Computed values

crystal & symmetry & functional & result \\
\hline
disilver telluride & #194 & PET-OMAD-S (machine-learned potential) & unit cell volume 145.7 Å³; number of atoms in the cell 6; volume per atom 24.28 Å³ \\
Y5Fe2Ag & I4/mcm & DFT (r2SCAN) & unit cell volume (Z = 4) 809.9 Å³ \\
Fe$_{3}$RhPd$_{2}$ & #65 & DFT (PBEsol) & volume of the unit cell 157.7 Å³; number of atoms in the cell 12 \\
NdNbO4 & I41/amd & r²SCANh & volume of the unit cell 378.2 Å³; number of formula units Z 4 \\
ZnSiS3 & P-1 & hybrid DFT (HSE06) & unit cell volume (Z = 2) 234.2 Å³ \\
CrHfTaC$_{3}$ & #44 & DFT (PBEsol) & volume of the unit cell 128.1 Å³; number of formula units Z 2; volume per atom 10.68 Å³ \\
Sr$_{2}$Pd$_{6}$Bi & #12 & DFT (r2SCAN) & conventional cell volume 374.0 Å³; number of formula units Z 2; volume per atom 20.78 Å³ \\
hafnium(IV) telluride & #12 & DFT-LDA & unit cell volume (Z = 2) 167.3 Å³ \\
Sm$_{7}$VO$_{4}$Se$_{8}$ & #55 & DFT (r2SCAN) & unit cell volume (40 atoms) 882.0 Å³; volume per atom 22.05 Å³ \\
InMn$_{2}$Y & #160 & MACE-MPA-0 (machine-learned potential) & volume of the conventional unit cell (hexagonal axes, Z = 3) 241.5 Å³ \\
columbium & #229 & MS2 & unit cell volume 36.11 Å³; number of atoms in the cell 2 \\
MoSbS$_{4}$ & #1 & r²SCAN+rVV10 & cell volume 1155 Å³; number of formula units Z 8 \\